First-principles data

[r2SCAN, from the optical spectrum] Li3Ag3H2 (R-3m): plasma energy of the free electrons = 6.01 eV
[PBEsol] zinc-blende BeS (F-43m), +0.8% uniaxial strain along [111]: hole mass (harmonic mean over directions) = 0.463 m_e, energy relative to the unstrained cell = 0.442 meV/atom, uniaxial stress, positive in tension = 1.516 GPa
[r²SCAN] Ta4WPt2Ge (I4/mcm): density = 17.14 g/cm³, energy above competing phases = 126 meV/atom, cohesive energy = 7.25 eV/atom, states at Fermi level = 0.75 per eV per atom
[HSE06] tetragonal TaO₂F (P4/mmm, tetragonal): calculated band gap = 3.08 eV; vs experiment: TaO2F (Pm-3m): optical gap 4.1 eV (powder, diffuse reflectance)